Calculated properties

monoclinic Tm<sub>4</sub>O<sub>4</sub>(BO<sub>3</sub>)Cl (P2<sub>1</sub>/c, monoclinic), B vacancy (VB) by r2SCAN with HSE06 band edges => zero-phonon line energy E<sub>ZPL</sub> for capture of a hole by the defect with charge -2 3.35 eV, lattice relaxation energy for hole capture by the -2 charge state 2.61 eV, average vibrational quantum for hole capture by a center of charge -2 14 meV, Huang–Rhys factor (lower bound) for hole capture in the -2 charge state 191.0, classical barrier ΔE<sub>b</sub> for non-radiative hole capture in the -2 charge state 0.05 eV